Computed values

Task: estimate the r²SCAN result for Au3In3Sn4Bi2 (P3m1).
Answer: density ρ 9.51 g/cc, E_hull (compound itself excluded from the hull) 48 meV atom⁻¹, atomization energy per atom 3.02 eV per atom and electronic density of states at the Fermi level N(EF) 0.42 per eV per atom

Q: What does r²SCAN give for LiVO2 (P-6m2) (no spin)?
A: The density ρ is 4.53 g/cc and the atomization energy per atom is 5.52 eV per atom.
Experimentally, LiVO2 (R-3m) has a density of 4.4 g/cm³.

Task: estimate the rev-vdW-DF2 result for Ag2SeO4 (P31m).
Answer: density ρ 3.86 g/cc and E_hull (compound itself excluded from the hull) 174 meV atom⁻¹

Task: estimate the GGA-PBE result for Ca2Hf5O12 (P1).
Answer: density ρ 7.98 g/cc and atomization energy per atom 7.24 eV per atom

Q: What does r²SCAN give for cubic TiH2?
A: The density ρ is 3.88 g/cc, the E_hull (compound itself excluded from the hull) is -64 meV atom⁻¹, the atomization energy per atom is 3.66 eV per atom and the electronic density of states at the Fermi level N(EF) is 0.50 per eV per atom.
Experiment gives it a density of 3.738 g/cm³ (fcc, X-ray density). Experiment gives TiH2 (phase not stated) a cohesive energy of 3.59 eV per atom.

Q: What does r²SCAN give for GdCoNi3B (P6/mmm)?
A: The density ρ is 8.96 g/cc, the E_hull (compound itself excluded from the hull) is 43 meV atom⁻¹, the atomization energy per atom is 5.16 eV per atom and the electronic density of states at the Fermi level N(EF) is 0.64 per eV per atom.

Task: estimate the GGA-PBE result for ScGe (Pnma).
Answer: density ρ 5.06 g/cc, E_hull (compound itself excluded from the hull) 12 meV atom⁻¹, atomization energy per atom 4.74 eV per atom and electronic density of states at the Fermi level N(EF) 0.47 per eV per atom

Q: What does r2SCAN+U+rVV10 give for AlCrF6 (Fm-3m)?
A: The density ρ is 3.18 g/cc and the E_hull (compound itself excluded from the hull) is 41 meV atom⁻¹.